[r²SCAN + SOC] FeIrRhSc (F-43m): m_orb(Fe) for M ∥ a = 0.075 μ_B, m_orb(Rh) for M ∥ a = 0.034 μ_B, m_orb(Ir) for M ∥ a = 0.088 μ_B
[r²SCAN+rVV10 with HSE06 band edges] PtSn2(111)/Bi2TeO6(010) interface (remark: this method failed a lab check: a barrier's change between two metals on one substrate): Schottky barrier Φ_n = 0.40 eV, Schottky barrier Φ_p = 2.56 eV